r²SCAN+rVV10 predicts that Hg₃CdTe₄ (No. 215) has an elastic constant (C11) of 52.8 GPa, an elastic constant (C12) of 38.0 GPa and an elastic constant (C44) of 19.6 GPa.
r²SCAN+U+rVV10 predicts that VO(OH)₂ (No. 15) has an elastic constant (C44) of 65.0 GPa, an elastic constant (C55) of 57.1 GPa, an elastic constant (C66) of 70.9 GPa, an elastic constant (C15) of -7.6 GPa, an elastic constant (C25) of -6.3 GPa and an elastic constant (C35) of -39.7 GPa.
r²SCAN predicts that GdScGeH (No. 139) has an elastic constant (C11) of 147 GPa, an elastic constant (C12) of 41.8 GPa, an elastic constant (C13) of 46.9 GPa, an elastic constant (C33) of 134 GPa, an elastic constant (C44) of 67.3 GPa and an elastic constant (C66) of 65.2 GPa.
r²SCAN gives Tb4Co2C3 (P2/m) an elastic constant (C46) of 2.9 GPa.
r²SCAN+rVV10 predicts that LaAuS₂ (No. 58) has an elastic constant (C11) of 58.7 GPa, an elastic constant (C12) of 49.9 GPa, an elastic constant (C13) of 40.2 GPa, an elastic constant (C22) of 83.9 GPa, an elastic constant (C23) of 50.3 GPa and an elastic constant (C33) of 85.6 GPa.
r²SCAN predicts that PdS₂O₇ (No. 14) has an elastic constant (C46) of 11.4 GPa.
r²SCAN+U+rVV10 predicts that FrTiCl₃ (No. 12) has an elastic constant (C11) of 35.4 GPa, an elastic constant (C12) of 12.4 GPa, an elastic constant (C13) of 7.8 GPa, an elastic constant (C22) of 35.7 GPa, an elastic constant (C23) of 7.9 GPa and an elastic constant (C33) of 51.7 GPa.
r²SCAN gives Y₃IrAl₃SnSi (No. 174) an elastic constant (C11) of 161 GPa, an elastic constant (C12) of 49.9 GPa, an elastic constant (C13) of 64.8 GPa, an elastic constant (C33) of 201 GPa and an elastic constant (C44) of 94.9 GPa.